Simulation summary

Q: What does r2SCAN+rVV10 give for TlAlSi2S6 (No. 1)?
A: The volumetric mass density is 3.56 g/cm3, the decomposition energy ΔEd (compound minus competing phases) is -27 meV atom⁻¹ and the E_coh is 4.32 eV per atom.

Q: What does r2SCAN give for K2PtCl4 (No. 123)?
A: The volumetric mass density is 3.38 g/cm3, the decomposition energy ΔEd (compound minus competing phases) is -6 meV atom⁻¹ and the E_coh is 3.38 eV per atom.
In the lab, K2PtCl4 (P4/mmm) shows a density of 3.38 g/cm³.

Q: What does r2SCAN give for LaY2GaO6 (Cmc21)?
A: The volumetric mass density is 5.69 g/cm3, the decomposition energy ΔEd (compound minus competing phases) is 24 meV atom⁻¹ and the E_coh is 6.61 eV per atom.

Task: estimate the r2SCAN result for Rh3Sn (No. 221).
Answer: volumetric mass density 11.75 g/cm3, E_coh 5.14 eV per atom and DOS at the Fermi level 0.89 per eV per atom